r2SCAN meta-GGA gives BaTi2O5 (C2) a vibrational frequency with the highest IR intensity of 279 cm^-1, a maximum IR mode intensity of 1489 km/mol, a total intensity of the IR-active modes of 11414 km/mol and a maximum polar-mode LO frequency ω$_{LO}$ of 888 cm^-1.
r²SCAN+U and HSE06 gives orthorhombic YFeO3 (Pnma) a vibrational frequency with the highest IR intensity of 318 cm^-1, a maximum IR mode intensity of 906 km/mol, a total intensity of the IR-active modes of 5148 km/mol and a maximum polar-mode LO frequency ω$_{LO}$ of 673 cm^-1.
r²SCAN+U and HSE06 gives V$_9$S$_8$ (P1) a vibrational frequency with the highest IR intensity of 116 cm^-1, a maximum IR mode intensity of 423 km/mol, a total intensity of the IR-active modes of 5164 km/mol and a maximum polar-mode LO frequency ω$_{LO}$ of 392 cm^-1.
r²SCAN+U and HSE06 gives Ba2CaCuFe2F14 (C2/c) a vibrational frequency with the highest IR intensity of 506 cm^-1, a maximum IR mode intensity of 756 km/mol, a total intensity of the IR-active modes of 5398 km/mol and a maximum polar-mode LO frequency ω$_{LO}$ of 589 cm^-1.
r2SCAN meta-GGA predicts that lithium tetrafluoroaurate (C2/c) has a vibrational frequency with the highest IR intensity of 371 cm^-1, a maximum IR mode intensity of 319 km/mol, a total intensity of the IR-active modes of 1418 km/mol and a maximum polar-mode LO frequency ω$_{LO}$ of 642 cm^-1.
r2SCAN meta-GGA predicts that La$_2$MoO$_6$ (I$\bar{4}$2m) has a vibrational frequency with the highest IR intensity of 798 cm^-1, a maximum IR mode intensity of 2868 km/mol, a total intensity of the IR-active modes of 8730 km/mol and a maximum polar-mode LO frequency ω$_{LO}$ of 967 cm^-1.
r2SCAN meta-GGA gives monoclinic dilithium carbonate a vibrational frequency with the highest IR intensity of 1489 cm^-1, a maximum IR mode intensity of 1109 km/mol, a total intensity of the IR-active modes of 3602 km/mol and a maximum polar-mode LO frequency ω$_{LO}$ of 1624 cm^-1.
r²SCAN+rVV10 and r²SCAN gives trigonal caesium antimony chloride (P$\bar{3}$m1) a vibrational frequency with the highest IR intensity of 167 cm^-1, a maximum IR mode intensity of 1760 km/mol, a total intensity of the IR-active modes of 3534 km/mol and a maximum polar-mode LO frequency ω$_{LO}$ of 292 cm^-1.
r2SCAN meta-GGA predicts that Ba3ZnSb2O9 (P63/mmc) has a vibrational frequency with the highest IR intensity of 651 cm^-1, a maximum IR mode intensity of 2081 km/mol, a total intensity of the IR-active modes of 9680 km/mol and a maximum polar-mode LO frequency ω$_{LO}$ of 727 cm^-1.
r2SCAN meta-GGA predicts that SrTaAsO$_6$ (P312) has a vibrational frequency with the highest IR intensity of 473 cm^-1, a maximum IR mode intensity of 3460 km/mol, a total intensity of the IR-active modes of 7421 km/mol and a maximum polar-mode LO frequency ω$_{LO}$ of 721 cm^-1.
r²SCAN and PBEsol+U gives copper iron tin sulphide (I$\bar{4}$2m) a vibrational frequency with the highest IR intensity of 325 cm^-1, a maximum IR mode intensity of 484 km/mol, a total intensity of the IR-active modes of 1268 km/mol and a maximum polar-mode LO frequency ω$_{LO}$ of 339 cm^-1.
r2SCAN meta-GGA gives calcium metaphosphate (P2$_1$/c) a vibrational frequency with the highest IR intensity of 1045 cm^-1, a maximum IR mode intensity of 888 km/mol, a total intensity of the IR-active modes of 6438 km/mol and a maximum polar-mode LO frequency ω$_{LO}$ of 1315 cm^-1.
r2SCAN meta-GGA predicts that La4Ge3S12 (R3c) has a vibrational frequency with the highest IR intensity of 231 cm^-1, a maximum IR mode intensity of 1095 km/mol, a total intensity of the IR-active modes of 8252 km/mol and a maximum polar-mode LO frequency ω$_{LO}$ of 422 cm^-1.
r2SCAN meta-GGA gives CAS2 (P2$_1$) a vibrational frequency with the highest IR intensity of 951 cm^-1, a maximum IR mode intensity of 1288 km/mol, a total intensity of the IR-active modes of 8708 km/mol and a maximum polar-mode LO frequency ω$_{LO}$ of 1162 cm^-1.
r²SCAN+rVV10 and r²SCAN gives Zn2P2Se6 (R-3) a vibrational frequency with the highest IR intensity of 433 cm^-1, a maximum IR mode intensity of 1130 km/mol, a total intensity of the IR-active modes of 2176 km/mol and a maximum polar-mode LO frequency ω$_{LO}$ of 450 cm^-1.
r2SCAN meta-GGA predicts that Mg$_4$NF$_5$ (C2/m) has a vibrational frequency with the highest IR intensity of 563 cm^-1, a maximum IR mode intensity of 583 km/mol, a total intensity of the IR-active modes of 3610 km/mol and a maximum polar-mode LO frequency ω$_{LO}$ of 707 cm^-1.
r2SCAN meta-GGA predicts that magnesium imide (P6/m) has a vibrational frequency with the highest IR intensity of 431 cm^-1, a maximum IR mode intensity of 224 km/mol, a total intensity of the IR-active modes of 1302 km/mol and a maximum polar-mode LO frequency ω$_{LO}$ of 3440 cm^-1.
r2SCAN meta-GGA gives hexagonal barium aluminum oxide (P6$_3$) a vibrational frequency with the highest IR intensity of 851 cm^-1, a maximum IR mode intensity of 658 km/mol, a total intensity of the IR-active modes of 4281 km/mol and a maximum polar-mode LO frequency ω$_{LO}$ of 944 cm^-1.
r²SCAN+U and HSE06 gives ScIn$_2$CrO$_6$ (R3) a vibrational frequency with the highest IR intensity of 428 cm^-1, a maximum IR mode intensity of 2130 km/mol, a total intensity of the IR-active modes of 8808 km/mol and a maximum polar-mode LO frequency ω$_{LO}$ of 689 cm^-1.
r2SCAN meta-GGA gives Ba$_2$Zn$_2$B$_6$O$_{13}$ (P$\bar{1}$) a vibrational frequency with the highest IR intensity of 1219 cm^-1, a maximum IR mode intensity of 3443 km/mol, a total intensity of the IR-active modes of 17651 km/mol and a maximum polar-mode LO frequency ω$_{LO}$ of 1508 cm^-1.
r²SCAN+rVV10 and r²SCAN predicts that Cu2Ga2Te3S (C2) has a vibrational frequency with the highest IR intensity of 309 cm^-1, a maximum IR mode intensity of 511 km/mol, a total intensity of the IR-active modes of 1367 km/mol and a maximum polar-mode LO frequency ω$_{LO}$ of 329 cm^-1.
r2SCAN meta-GGA gives Rb2Sn(IO3)6 (R-3) a vibrational frequency with the highest IR intensity of 697 cm^-1, a maximum IR mode intensity of 6347 km/mol, a total intensity of the IR-active modes of 16974 km/mol and a maximum polar-mode LO frequency ω$_{LO}$ of 834 cm^-1.
r2SCAN meta-GGA gives half-Heusler VCoSn (F-43m) a vibrational frequency with the highest IR intensity of 266 cm^-1, a maximum IR mode intensity of 2619 km/mol, a total intensity of the IR-active modes of 3172 km/mol and a maximum polar-mode LO frequency ω$_{LO}$ of 330 cm^-1.
r²SCAN+U and HSE06 predicts that Bi$_2$CuFeO$_6$ (R3) has a vibrational frequency with the highest IR intensity of 299 cm^-1, a maximum IR mode intensity of 2593 km/mol, a total intensity of the IR-active modes of 11266 km/mol and a maximum polar-mode LO frequency ω$_{LO}$ of 601 cm^-1.
r2SCAN meta-GGA gives Ba$_3$GeO$_5$ (P$\bar{4}$3m) a vibrational frequency with the highest IR intensity of 695 cm^-1, a maximum IR mode intensity of 1879 km/mol, a total intensity of the IR-active modes of 5440 km/mol and a maximum polar-mode LO frequency ω$_{LO}$ of 742 cm^-1.
r²SCAN+U and HSE06 predicts that Ca2FeGaO5 (Pnma) has a vibrational frequency with the highest IR intensity of 313 cm^-1, a maximum IR mode intensity of 1121 km/mol, a total intensity of the IR-active modes of 7331 km/mol and a maximum polar-mode LO frequency ω$_{LO}$ of 755 cm^-1.
r2SCAN meta-GGA predicts that Ba$_2$NbO(PO$_4$)$_2$F (P2$_1$) has a vibrational frequency with the highest IR intensity of 870 cm^-1, a maximum IR mode intensity of 2394 km/mol, a total intensity of the IR-active modes of 12258 km/mol and a maximum polar-mode LO frequency ω$_{LO}$ of 1176 cm^-1.
r2SCAN meta-GGA predicts that chalcopyrite MgSiP2 (I-42d) has a vibrational frequency with the highest IR intensity of 481 cm^-1, a maximum IR mode intensity of 908 km/mol, a total intensity of the IR-active modes of 1927 km/mol and a maximum polar-mode LO frequency ω$_{LO}$ of 521 cm^-1.
r2SCAN meta-GGA gives MgAlO(PO$_4$) (P2$_1$/c) a vibrational frequency with the highest IR intensity of 1107 cm^-1, a maximum IR mode intensity of 797 km/mol, a total intensity of the IR-active modes of 5227 km/mol and a maximum polar-mode LO frequency ω$_{LO}$ of 1221 cm^-1.
r2SCAN meta-GGA predicts that SrTiF6 (R-3) has a vibrational frequency with the highest IR intensity of 537 cm^-1, a maximum IR mode intensity of 1740 km/mol, a total intensity of the IR-active modes of 3276 km/mol and a maximum polar-mode LO frequency ω$_{LO}$ of 690 cm^-1.
r²SCAN+rVV10 and HSE06 predicts that C$_{12}$H$_{10}$Br$_2$FeN$_2$O$_6$ (P2$_1$/c) has a vibrational frequency with the highest IR intensity of 3098 cm^-1, a maximum IR mode intensity of 5964 km/mol, a total intensity of the IR-active modes of 19118 km/mol and a maximum polar-mode LO frequency ω$_{LO}$ of 3436 cm^-1.
r²SCAN+rVV10 and r²SCAN predicts that SnBrCl (Pnma) has a vibrational frequency with the highest IR intensity of 48 cm^-1, a maximum IR mode intensity of 306 km/mol, a total intensity of the IR-active modes of 741 km/mol and a maximum polar-mode LO frequency ω$_{LO}$ of 248 cm^-1.